formula	method	mean linear thermal expansion coefficient at 300 K [10⁻⁶/K]	mean Grüneisen parameter at 300 K	heat capacity at constant pressure at 300 K [J/(mol K)]	entropy at 298.15 K [J/(mol K)]
CsCl-type ZnZr	DFT-PBEsol	9.355	1.489	48.74	72.10